First-principles data

PBEsol+DMFT at 600 K with a fixed double counting predicts that Mn<sub>2</sub>Ti<sub>2</sub>H [Imma, orthorhombic] (double counting: fixed, kelvin: 600) has a magnetic-ion contribution to the states at the poorer edge of the DMFT gap (0 if there is no gap or a wide band sets it) of 0.0 %.